Q: What does r2SCAN meta-GGA give for TiMg2CeN4 (space group Pmn21, orthorhombic)?
A: The a-axis electron effective mass is 5.3 m0, the electron effective mass me* along the b direction is 16 m0 and the c-axis electron effective mass is 26 m0.

Q: What does r2SCAN meta-GGA give for ZrCuNaSe2S (space group Cmcm, orthorhombic)?
A: The a-axis electron effective mass is 0.25 m0, the electron effective mass me* along the b direction is 1.9 m0 and the c-axis electron effective mass is 3.3 m0.

Q: What does r2SCAN+rVV10 give for C10H10FN2O2V (space group C2/c, monoclinic)?
A: The electron mass 22° off the [10−1] direction is 22 m0, the electron mass 2° off the [101] direction is 40 m0 and the electron effective mass me* along the b direction is 48 m0.

Task: estimate the r2SCAN+U+rVV10 result for GeV2Br6 (space group C2/m, monoclinic).
Answer: electron effective mass me* along the b direction 0.43 m0, a-axis electron effective mass 1.4 m0 and conduction-band effective mass normal to the (001) plane 3.0 m0